compound	symmetry	theory	calculated least direct gap [eV]	calculated band gap with spin-orbit coupling [eV]
tetragonal Br4 I2 Se1 Tl2	No. 87	r2SCAN+rVV10	1.76	1.44